Computed values

Q: What does r²SCAN+rVV10 give for C5H6N2O4 [P-1]?
A: The convex hull distance ΔE_hull is 210 meV per atom, the energy of cohesion is 4.85 eV atom⁻¹ and the density ρ is 1.71 g cm⁻³.

Q: What does r2SCAN give for TlCdGaF6 [Imma]?
A: The convex hull distance ΔE_hull is 27 meV per atom, the energy of cohesion is 3.81 eV atom⁻¹, the density ρ is 6.02 g cm⁻³ and the E_form (SOC) is -2.538 eV atom⁻¹.

Task: estimate the r2SCAN result for Ca2AcRuO6 [Pc].
Answer: convex hull distance ΔE_hull 0.0 meV per atom, energy of cohesion 5.81 eV atom⁻¹, density ρ 6.17 g cm⁻³ and E_form (SOC) -2.710 eV atom⁻¹

Q: What does r²SCAN+rVV10 give for K3MgBr5 [I4/mcm]?
A: The convex hull distance ΔE_hull is 33 meV per atom, the energy of cohesion is 3.20 eV atom⁻¹ and the density ρ is 3.15 g cm⁻³.

Task: estimate the r²SCAN+U result for BaZnFeF7 [P21/c].
Answer: convex hull distance ΔE_hull 0.0 meV per atom and density ρ 4.93 g cm⁻³

Task: estimate the r²SCAN+rVV10 result for BaHgSnSe4 [Ama2].
Answer: convex hull distance ΔE_hull 0.0 meV per atom, energy of cohesion 3.45 eV atom⁻¹, density ρ 5.85 g cm⁻³ and E_form (SOC) -0.988 eV atom⁻¹
In the lab, BaHgSnSe4 (orthorhombic) shows a density of 5.918 g/cm³ (calculated from X-ray cell).

Q: What does r²SCAN+rVV10 give for RbNaSrCl4 [P21/m]?
A: The convex hull distance ΔE_hull is 100 meV per atom, the energy of cohesion is 3.74 eV atom⁻¹ and the density ρ is 2.63 g cm⁻³.

Q: What does r²SCAN+rVV10 give for K4BiNp3S8 [R-3m]?
A: The convex hull distance ΔE_hull is 0.0 meV per atom, the energy of cohesion is 4.55 eV atom⁻¹, the density ρ is 5.12 g cm⁻³ and the E_form (SOC) is -1.641 eV atom⁻¹.

Task: estimate the r²SCAN+rVV10 result for C8H9BrF3NO [P1].
Answer: convex hull distance ΔE_hull 280 meV per atom, energy of cohesion 4.58 eV atom⁻¹ and density ρ 1.97 g cm⁻³

Task: estimate the r²SCAN+U result for BaFeSi4O10 [P21212].
Answer: convex hull distance ΔE_hull 0.0 meV per atom and density ρ 3.41 g cm⁻³
In the lab, BaFeSi4O10 (gillespite, P4/ncc) shows a density of 3.402 g/cm³.

Task: estimate the r²SCAN+U result for gamma-MnO(OH) [P21/c].
Answer: convex hull distance ΔE_hull 0.0 meV per atom and density ρ 4.28 g cm⁻³
Experiment gives it a density of 4.3 g/cm³ (monoclinic, 298 K).

Task: estimate the r2SCAN result for cesium tetrafluoroaluminate (CsAlF4) [P-62m].
Answer: convex hull distance ΔE_hull 0.0 meV per atom, energy of cohesion 4.95 eV atom⁻¹ and density ρ 4.07 g cm⁻³